{"formula": "stannite-type HgCu₂SiTe₄", "xc": "LDA", "V/N [Å³/atom]": 27}
{"formula": "hexagonal Y₅C", "sg": "P6₃/mmc", "xc": "r2SCAN", "remark": "the magnetic order is undecided", "maximum atomic magnetic moment μ_max [Bohr magnetons]": 0.45, "magnetization [T]": 0.03, "absolute DOS spin polarization at EF [%]": 29}
{"formula": "amorphous ZrSiHfOx (Zr:Si:Hf = 49:35:16)", "xc": "r2SCAN+rVV10", "remark": "a learned potential made the glass; this method failed its lab check; its conductivities tend to be low", "κ at 300 K in the Allen-Feldman model [W/mK]": 0.797, "thermal diffusivity (300 K) [mm²/s]": 0.351}
{"formula": "amorphous gallium-sulfur (30 at.% Ga and 70 at.% S)", "xc": "r2SCAN+rVV10", "remark": "a learned potential made the glass; this method failed its lab check; its conductivities tend to be low", "vibrational thermal conductivity at 100 K in the Allen–Feldman model [W/mK]": 0.186, "vibrational thermal conductivity at 150 K in the Allen–Feldman model [W/mK]": 0.208, "vibrational thermal conductivity at 200 K in the Allen–Feldman model [W/mK]": 0.219, "vibrational thermal conductivity at 250 K in the Allen–Feldman model [W/mK]": 0.225, "vibrational thermal conductivity at 400 K in the Allen–Feldman model [W/mK]": 0.232, "vibrational thermal conductivity at 500 K in the Allen–Feldman model [W/mK]": 0.234}
{"formula": "trigonal NpAg₂Se₃", "sg": "P31m", "xc": "r2SCAN+rVV10", "E_above_hull [meV per atom]": 56, "atomization energy per atom [eV atom⁻¹]": 4.05, "theoretical density [g cm⁻³]": 7.42, "formation energy per atom including spin-orbit coupling [eV atom⁻¹]": -0.818}
{"formula": "monoclinic Cd₆Te₅Se", "sg": "Cm", "case": "+0.75% (010) biaxial strain", "xc": "MACE-MPA-0 (machine-learned potential)", "lowest optical phonon frequency at Γ (imaginary shown as negative) [1/cm]": 25.58}
{"formula": "orthorhombic Ge₂H₆O₂Se", "sg": "Cmcm", "xc": "r2SCAN+D3(BJ)-ATM", "remark": "without LO-TO splitting", "highest Γ-point phonon frequency [1/cm]": 2226}
{"formula": "tetragonal Al₄C₂SeS", "sg": "I-4", "case": "neutral S vacancy, under sulfur-rich conditions", "xc": "r2SCAN", "E_f [eV]": 4.7}
{"formula": "monoclinic AgNaRbAs", "sg": "P2₁/m", "xc": "r2SCAN+rVV10", "⟨q_Bader⟩(Rb) [e]": 0.71, "⟨q_Bader⟩(Na) [e]": 0.81, "⟨q_Bader⟩(Ag) [e]": -0.22, "⟨q_Bader⟩(As) [e]": -1.31}
{"formula": "trigonal Cd₃Mg₃S₅Se", "sg": "P3m1", "xc": "r2SCAN", "lowest optical phonon frequency at Γ (imaginary shown as negative) [1/cm]": 29.97, "lattice thermal conductivity at 300 K, averaged over x, y and z [W/mK]": 9.730, "κL (⊥ c, 300 K) [W/mK]": 12.08, "κl,avg (300 K, no isotope scattering) [W/mK]": 10.15}
{"formula": "rhombohedral SnPbTe₂", "sg": "R-3m", "case": "Pb vacancy, at the allowed chemical potentials that minimize its formation energy", "xc": "r2SCAN+rVV10 with HSE06 band edges", "ΔEf(q = 0) with the Fermi energy at the VBM [eV]": 0.27, "ΔEf(q = -1) with the Fermi energy at the VBM [eV]": 0.27, "ΔEf(q = -2) with the Fermi energy at the VBM [eV]": 0.27}
{"formula": "Bi2ZnZrO6", "sg": "R3", "case": "Zn on Zr's site, in the growth that favours it most", "xc": "r2SCAN with HSE06 band edges", "remark": "further charges may be stable", "ΔEf(q = +2) with the Fermi energy at the VBM [eV]": -0.43, "ΔEf(q = -2) with the Fermi energy at the VBM [eV]": 3.76}
{"formula": "tetragonal Zn₂HgMgSe₄", "sg": "I-4", "xc": "r2SCAN+rVV10", "bulk elastic modulus [GPa]": 59}
{"formula": "monoclinic Zr₂Hf₃S₈Te₂", "sg": "Cm", "case": "nanosheet, thickness 1 layer", "xc": "r2SCAN+D3(BJ)", "cleavage energy [J/m²]": 0.3}
{"formula": "tetragonal PbPtLi₂Sr", "sg": "I4mm", "xc": "r2SCAN", "density of states within about 0.2 eV of the Fermi energy [states/eV per atom]": 0.369}
{"formula": "hexagonal AgRh₂Mg₃Y₃", "sg": "P-62m", "xc": "r2SCAN", "Vzz(Rh) [×10²¹ V/m²]": 6.50, "EFG asymmetry (Rh)": 0.00, "Vzz(Ag) [×10²¹ V/m²]": 4.76, "EFG asymmetry (Ag)": 0.00}
{"formula": "Fe4CoIr7", "sg": "P-3m1", "xc": "r2SCAN", "DOS(EF) (with SOC) [per eV per atom]": 0.89, "cohesive energy Ec including the spin-orbit interaction [eV atom⁻¹]": 5.71}
{"formula": "CaLa2S4", "sg": "Pnma", "xc": "r2SCAN+rVV10", "V/N [Å³/atom]": 27}
{"formula": "Cmcm BaPd(111)/Pm-3m NbRh₃(100)", "xc": "r2SCAN+rVV10", "work of separation W_sep [J/m²]": 2.31, "minimum distance across the interface d_min [Å]": 2.58, "contact potential difference V_CPD [eV]": -1.91}
{"formula": "orthorhombic Ba₂SbS₃", "sg": "Immm", "case": "Mössbauer hyperfine parameters of 121Sb", "xc": "r2SCAN+rVV10", "antimony isomer shift referenced to InSb [mm/s]": -5.59, "nuclear quadrupole coupling constant of antimony [mm/s]": 12.29, "Vzz(Sb) [×10²¹ V/m²]": -28.0, "EFG asymmetry (Sb)": 0.33}
{"formula": "MgGe2O5", "sg": "P-1", "case": "Mg vacancy", "xc": "r2SCAN with HSE06 band edges", "no. of unpaired electrons for defect charge -1": 1, "no. of unpaired electrons for defect charge -2": 0.00}
{"formula": "monoclinic HgAu₂SiS₂Se₂", "sg": "C2", "xc": "PBEsol", "average electron effective mass [m₀]": 0.42}
{"formula": "tetragonal CoMnLaGe₂(103) slab", "sg": "I-4m2", "case": "top layer Mn, then Ge and, on the other side, top layer Co, then Ge", "xc": "r2SCAN", "avg. surface energy γs [J/m²]": 1.11, "mean tensile surface stress averaged over in-plane directions [N/m]": 0.4}
{"formula": "orthorhombic GaRuZn", "sg": "Cmcm", "xc": "r2SCAN", "V/N [Å³/atom]": 14}